## WIr4Al5 [P4/mmm]
HSE06 results
unit-cell volume (Z = 1): 136.4 Å³

## ordered Zn0.4Hg0.6S0.4Te0.6 [Cm, monoclinic]
SG4 results
unit-cell volume: 560.2 Å³
number of atoms in the cell: 20
volume per atom: 28.01 Å³

## TmAuGa2 [Cmcm, orthorhombic]
r²SCAN results
unit-cell volume (16 atoms): 296.8 Å³
volume per atom: 18.55 Å³

## HfZr2Si2 [P4/mbm]
r²SCAN results
unit-cell volume: 184.8 Å³
number of formula units Z: 2

## Sc4Mg3Ag3 [P4mm, tetragonal]
r²SCAN results
unit-cell volume (20 atoms): 418.8 Å³

## Ni2In-type Rb2S
PBEsol results
unit-cell volume (Z = 2): 190.3 Å³
volume per atom: 31.71 Å³

## CdZn6Te7 [R3m, rhombohedral]
Stillinger-Weber (force field) results
unit-cell volume (hexagonal axes, 42 atoms): 1224 Å³
volume per atom: 29.13 Å³

## NaLaSn2S6 [P4/mmm, tetragonal]
WC results
unit-cell volume: 250.4 Å³
number of formula units Z: 1

## Cu3NbTe2S2 [Cmm2, orthorhombic]
r²SCAN results
unit-cell volume (Z = 2): 375.8 Å³

## HfIrCu2 [P4/mmm]
PET-OMAD-S (machine-learned potential) results
unit-cell volume (4 atoms): 56.95 Å³

## Ni2InSn [P6_3/mmc, hexagonal]
r²SCAN results
unit-cell volume (Z = 2): 127.5 Å³
volume per atom: 15.94 Å³

## ScZrFeGe2 [C2/m, monoclinic]
HSE03 results
unit-cell volume (Z = 4): 335.1 Å³
volume per atom: 16.75 Å³

## proustite Ag3AsS3
HSE06 results
unit-cell volume (hexagonal axes, Z = 6): 952.6 Å³

## Ge2Ga2Te5 [Cm, monoclinic]
PET-OMat-S (machine-learned potential) results
unit-cell volume: 526.6 Å³
number of atoms in the cell: 18
volume per atom: 29.26 Å³

## AgAlSiTe4 [I-4, tetragonal]
r²SCAN results
unit-cell volume (14 atoms): 437.8 Å³
volume per atom: 31.27 Å³

## Sr8Ca15ScSb16 [Cm, monoclinic]
HSEsol results
unit-cell volume (Z = 2): 2811 Å³
volume per atom: 35.14 Å³

## MoIr2 [Cmcm]
r²SCAN results
unit-cell volume (Z = 4): 174.1 Å³

## Mo3NTe3 [R-3, rhombohedral]
r²SCAN results
unit-cell volume (hexagonal axes, 42 atoms): 1141 Å³

## LiFeI4 [I-4, tetragonal]
PBEsol results
remark: not the ground state
unit-cell volume: 445.4 Å³
number of formula units Z: 2
volume per atom: 37.12 Å³

## Bi2Sb4Te9 [Cm, monoclinic]
PBE+D3(BJ) results
unit-cell volume (Z = 2): 966.5 Å³

## NaCl [Cmcm, orthorhombic]
LDA results
unit-cell volume: 166.8 Å³
number of formula units Z: 4
volume per atom: 20.85 Å³

## Na3RbK2Bi2 [P3m1, trigonal]
PET-MAD-S 1.6 (machine-learned potential) results
unit-cell volume: 316.5 Å³
number of formula units Z: 1

## Mg3NTe2 [C2/m, monoclinic]
r2SCAN+rVV10 results
unit-cell volume: 569.5 Å³
number of formula units Z: 4

## PbHgSeTe [P6_3mc, hexagonal]
PET-OMAD-S+D3(BJ) (machine-learned potential) results
unit-cell volume (Z = 2): 257.5 Å³

## VW3 [P4/mmm, tetragonal]
PBEsol results
unit-cell volume: 59.97 Å³
number of atoms in the cell: 4

## LaBiTe [P4/nmm, tetragonal]
r2SCANh results
unit-cell volume (Z = 2): 196.8 Å³

## HgIn4Sb4Te [R3m, rhombohedral]
PBEsol results
unit-cell volume (hexagonal axes): 1041 Å³
number of atoms in the cell: 30

## CaO2 [Cmcm]
HSE06 results
unit-cell volume: 171.7 Å³
number of formula units Z: 4

## In5PAs4 [I-4m2]
PBE results
unit-cell volume: 579.6 Å³
number of atoms in the cell: 20
volume per atom: 28.98 Å³

## ordered PbMg0.5Cd0.5SnSe3 [C2, monoclinic]
PBEsol results
remark: doubtful: it relaxed to a cell whose proportions differ from the given one's by over 8%
unit-cell volume (24 atoms): 610.8 Å³

## ThMnCoP2 [I4/mmm]
r²SCAN results
unit-cell volume (20 atoms): 320.0 Å³

## Mg2IrGa [Fm-3m, cubic]
r²SCAN results
unit-cell volume (16 atoms): 253.4 Å³
volume per atom: 15.84 Å³